Simulation summary

According to r2SCAN meta-GGA, monoclinic La2Mo2Al2C in C2/m has a mean first-shell distance at the Mo site of 2.084 Å.